First-principles data

According to PBEsol+DMFT, CoPtSe4 (P2/m, monoclinic) (+3% strain along the [010] axis, no transverse cell relaxation) has a largest long-lived d-shell local moment in the paramagnetic state of 0.092 μB, a largest instantaneous d-electron local moment of 1.350 μB and a mass enhancement factor of 1.130.
At the PBEsol+DMFT level, the neutral phosphorus vacancy (V(P)) (6-fold site) in MgCr6P4 (P-6m2, hexagonal) (supercell of 33 atoms) shows a largest long-lived d-shell local moment in the paramagnetic state of 0.851 μB and a largest instantaneous d-electron local moment of 2.154 μB.
According to PBEsol+DMFT, ZrVSi (P-62m, hexagonal) (using the ZrTiSi cell parameters) has a largest long-lived d-shell local moment in the paramagnetic state of 0.963 μB, a largest instantaneous d-electron local moment of 2.143 μB and a mass enhancement factor of 1.823.
According to PBEsol+DMFT, indium incorporated on the nickel sublattice (In(Ni)) in L12 Ni3Fe (Pm-3m, cubic) (In doping level: 16.7%) has a largest long-lived d-shell local moment in the paramagnetic state of 2.481 μB and a largest instantaneous d-electron local moment of 2.692 μB.
At the PBEsol+DMFT level, HfRh2Zn (I4/mmm, tetragonal) (using the TaRh2Zn cell parameters) shows a largest long-lived d-shell local moment in the paramagnetic state of 0.000 μB, a largest instantaneous d-electron local moment of 1.153 μB and a mass enhancement factor of 1.044.
According to PBEsol+DMFT, dimanganese phosphide (I4/mcm, tetragonal) has a largest long-lived d-shell local moment in the paramagnetic state of 0.719 μB, a largest instantaneous d-electron local moment of 2.069 μB and a mass enhancement factor of 1.833.
At the PBEsol+DMFT level, Sb substituting for Ge in Fe3Ge (Pm-3m) (1 in 8) shows a largest long-lived d-shell local moment in the paramagnetic state of 1.810 μB and a largest instantaneous d-electron local moment of 2.339 μB.
According to PBEsol+DMFT, MnSe2 (P-3m1) (on the lattice of MnS2) has a largest long-lived d-shell local moment in the paramagnetic state of 3.243 μB and a largest instantaneous d-electron local moment of 3.485 μB.
At the PBEsol+DMFT level, paramontroseite vanadium(IV) oxide (uniaxially strained by +1% along [001]) shows a largest long-lived d-shell local moment in the paramagnetic state of 0.699 μB, a largest instantaneous d-electron local moment of 1.586 μB and a mass enhancement factor of 2.097.
At the PBEsol+DMFT level, MgRuGa (I4mm, tetragonal) shows a largest long-lived d-shell local moment in the paramagnetic state of 0.071 μB, a largest instantaneous d-electron local moment of 1.372 μB and a mass enhancement factor of 1.111.
According to PBEsol+DMFT, Ta4W4CuRu (Cmmm, orthorhombic) has a largest long-lived d-shell local moment in the paramagnetic state of 0.000 μB, a largest instantaneous d-electron local moment of 1.514 μB and a mass enhancement factor of 1.013.
According to PBEsol+DMFT, Ti2Co3Ni (R-3m, rhombohedral) has a largest long-lived d-shell local moment in the paramagnetic state of 0.252 μB and a largest instantaneous d-electron local moment of 1.638 μB.
According to PBEsol+DMFT, Pt10CoNi (P2/m, monoclinic) (remark: not the ground state) has a largest long-lived d-shell local moment in the paramagnetic state of 1.881 μB and a largest instantaneous d-electron local moment of 2.017 μB.
According to PBEsol+DMFT, Cs2RuCl2Br4 (I4/mmm, tetragonal) has a largest long-lived d-shell local moment in the paramagnetic state of 1.774 μB and a largest instantaneous d-electron local moment of 2.158 μB.
According to PBEsol+DMFT, osmium incorporated on the iron sublattice (Os(Fe)) (next to 3 Fe and 5 Si) in Fe11Si5 (Pm-3m, cubic) (1-in-22 replacement) has a largest long-lived d-shell local moment in the paramagnetic state of 2.403 μB and a largest instantaneous d-electron local moment of 2.649 μB.
According to PBEsol+DMFT, FeMn3Pd3 (P1, triclinic) has a largest long-lived d-shell local moment in the paramagnetic state of 3.737 μB and a largest instantaneous d-electron local moment of 3.853 μB.